Calculated properties

RbMnF4 in P21/c, at 300 K
functional: r2SCAN+U
median heat-carrier MFP: 2.3 nm
median group velocity v_g of the heat carriers: 1.9 km s⁻¹
median τ of heat-carrying phonons: 1.5 ps

Li2Ti6O13 in C2/m, at 300 K
functional: r²SCAN
median heat-carrier MFP: 25 nm
median group velocity v_g of the heat carriers: 3.7 km s⁻¹
median τ of heat-carrying phonons: 4.9 ps

BaSc2S4 in Pnma, orthorhombic, at T = 600 K
functional: r²SCAN
median heat-carrier MFP: 14 nm
median group velocity v_g of the heat carriers: 2.8 km s⁻¹
median τ of heat-carrying phonons: 4.7 ps

defect chalcopyrite ZnGa2Te4, at T = 600 K
functional: r2SCAN+rVV10
median heat-carrier MFP: 44 nm
median group velocity v_g of the heat carriers: 1.7 km s⁻¹
median τ of heat-carrying phonons: 21 ps

Ba2VO(PO4)2 in C2/c, monoclinic, at T = 300 K
functional: r2SCAN+U
median heat-carrier MFP: 7.0 nm
median group velocity v_g of the heat carriers: 2.2 km s⁻¹
median τ of heat-carrying phonons: 2.8 ps

Cs2SeBr4Cl2 in I4/mmm, at 300 K
functional: r2SCAN+rVV10
median heat-carrier MFP: 7.0 nm
median group velocity v_g of the heat carriers: 1.5 km s⁻¹
median τ of heat-carrying phonons: 4.2 ps

Ba4PtTi2O10 in Cmce, orthorhombic, at T = 600 K
functional: r²SCAN
median heat-carrier MFP: 4.8 nm
median group velocity v_g of the heat carriers: 2.4 km s⁻¹
median τ of heat-carrying phonons: 2.1 ps

MgZrPt2Sb2 in I-42d, at 300 K
functional: r²SCAN
median heat-carrier MFP: 82 nm
median group velocity v_g of the heat carriers: 2.2 km s⁻¹
median τ of heat-carrying phonons: 32 ps

AgNiFeF6 in P-31c, trigonal, at T = 300 K
functional: r2SCAN+U
median heat-carrier MFP: 6.8 nm
median group velocity v_g of the heat carriers: 1.8 km s⁻¹
median τ of heat-carrying phonons: 3.9 ps

Al2SiS in I-42d, at 300 K
functional: r²SCAN
median heat-carrier MFP: 110 nm
median group velocity v_g of the heat carriers: 3.7 km s⁻¹
median τ of heat-carrying phonons: 28 ps

hexagonal Ce2O3, at T = 300 K
functional: r2SCAN+U
median heat-carrier MFP: 9.1 nm
median group velocity v_g of the heat carriers: 2.8 km s⁻¹
median τ of heat-carrying phonons: 3.6 ps

CuCo2(AsO4)2 in P-1, triclinic, at T = 300 K
functional: r2SCAN+U
median heat-carrier MFP: 42 nm
median group velocity v_g of the heat carriers: 2.7 km s⁻¹
median τ of heat-carrying phonons: 12 ps

Ag2ZnSnTe3S in Cm, monoclinic, at T = 300 K
functional: r2SCAN+rVV10
median heat-carrier MFP: 18 nm
median group velocity v_g of the heat carriers: 1.4 km s⁻¹
median τ of heat-carrying phonons: 14 ps

akimotoite (MgSiO3), at T = 300 K
functional: r²SCAN
median heat-carrier MFP: 52 nm
median group velocity v_g of the heat carriers: 5.8 km s⁻¹
median τ of heat-carrying phonons: 7.4 ps

DyNbO4 in C2/c, monoclinic, at T = 600 K
functional: r²SCAN
median heat-carrier MFP: 7.6 nm
median group velocity v_g of the heat carriers: 2.8 km s⁻¹
median τ of heat-carrying phonons: 2.3 ps

AlAsO4 in P3121, at 600 K
functional: r²SCAN
median heat-carrier MFP: 11 nm
median group velocity v_g of the heat carriers: 2.9 km s⁻¹
median τ of heat-carrying phonons: 4.4 ps

LaAgO3 in Pbcm, orthorhombic, at T = 300 K
functional: r²SCAN
median heat-carrier MFP: 70 nm
median group velocity v_g of the heat carriers: 2.6 km s⁻¹
median τ of heat-carrying phonons: 25 ps

TiSnO4 in I-4m2, at 300 K
functional: r²SCAN
median heat-carrier MFP: 20 nm
median group velocity v_g of the heat carriers: 3.3 km s⁻¹
median τ of heat-carrying phonons: 5.1 ps

Ag4GeP10 in R3m, rhombohedral, at T = 600 K
functional: r²SCAN
median heat-carrier MFP: 22 nm
median group velocity v_g of the heat carriers: 2.4 km s⁻¹
median τ of heat-carrying phonons: 6.0 ps

half-Heusler ZrRhSb, at T = 300 K
functional: r²SCAN
median heat-carrier MFP: 63 nm
median group velocity v_g of the heat carriers: 2.7 km s⁻¹
median τ of heat-carrying phonons: 18 ps

Ba2ZrTiN4 in P4mm, tetragonal, at T = 300 K
functional: r²SCAN
median heat-carrier MFP: 31 nm
median group velocity v_g of the heat carriers: 2.5 km s⁻¹
median τ of heat-carrying phonons: 12 ps

ErPO4 in I41/amd, at 300 K
functional: r²SCAN
median heat-carrier MFP: 82 nm
median group velocity v_g of the heat carriers: 3.5 km s⁻¹
median τ of heat-carrying phonons: 24 ps

Ba2(CO3)F2 in Pbcn, orthorhombic, at T = 300 K
functional: r²SCAN
median heat-carrier MFP: 10 nm
median group velocity v_g of the heat carriers: 2.0 km s⁻¹

YAgTe2 in P-421m, at 300 K
functional: r2SCAN+rVV10
median heat-carrier MFP: 21 nm
median group velocity v_g of the heat carriers: 1.6 km s⁻¹
median τ of heat-carrying phonons: 14 ps

brownmillerite Sr2MnGaO5, at T = 300 K
functional: r2SCAN+U
median heat-carrier MFP: 27 nm
median group velocity v_g of the heat carriers: 3.2 km s⁻¹
median τ of heat-carrying phonons: 9.1 ps

MgHfNi2Bi2 in I-42d, tetragonal, at T = 600 K
functional: r²SCAN
median heat-carrier MFP: 32 nm
median group velocity v_g of the heat carriers: 2.1 km s⁻¹
median τ of heat-carrying phonons: 12 ps

Ba2SrTeO6 in C2/m, monoclinic, at T = 300 K
functional: r²SCAN
median heat-carrier MFP: 1.7 nm
median group velocity v_g of the heat carriers: 1.9 km s⁻¹
median τ of heat-carrying phonons: 1.0 ps

SrB2S4 in Cccm, orthorhombic, at T = 600 K
functional: r²SCAN
median heat-carrier MFP: 9.5 nm
median group velocity v_g of the heat carriers: 3.4 km s⁻¹
median τ of heat-carrying phonons: 2.5 ps

B20 PdAl, at T = 600 K
functional: r²SCAN
median heat-carrier MFP: 26 nm
median group velocity v_g of the heat carriers: 2.9 km s⁻¹
median τ of heat-carrying phonons: 7.3 ps

MgVSi2O6 in C2/c, monoclinic, at T = 600 K
functional: r2SCAN+U
median heat-carrier MFP: 12 nm
median group velocity v_g of the heat carriers: 3.9 km s⁻¹
median τ of heat-carrying phonons: 2.8 ps

Co4N in Pm-3m, at 300 K
functional: r²SCAN
median heat-carrier MFP: 10 nm
median group velocity v_g of the heat carriers: 3.0 km s⁻¹
median τ of heat-carrying phonons: 4.1 ps

Y3ScS6 in P2_1/m, monoclinic, at T = 300 K
functional: r²SCAN
median heat-carrier MFP: 31 nm
median group velocity v_g of the heat carriers: 2.9 km s⁻¹
median τ of heat-carrying phonons: 11 ps